{"compound": "triclinic AlSH", "space_group": "P1", "method": "r2SCAN+D3(BJ)", "remark": "doubtful", "conventional cell volume [Å³]": 113.7, "number of atoms in the cell": 6}
{"compound": "monoclinic Hg3ZnSe3Te", "space_group": "Pm", "method": "DFT (r2SCAN)", "conventional cell volume [Å³]": 233.6, "number of formula units Z": 1}
{"compound": "rhombohedral AlIn2GaO6", "space_group": "R3", "method": "DFT-PBE", "conventional cell volume (hexagonal axes) [Å³]": 337.1, "number of atoms in the cell": 30, "volume per atom [Å³]": 11.24}
{"compound": "TlAlPAs", "space_group": "Cm", "method": "PET-OMat-S (machine-learned potential)", "conventional cell volume [Å³]": 411.7, "number of formula units Z": 4}